Simulation summary

At the r2SCAN+D3(BJ) level, Hf2S2Se4Sn (Cm, No. 8) shows an average distance from Sn to its 6 nearest neighbors of 2.642 Å and an average distance from Hf to its 6 nearest neighbors of 2.638 Å.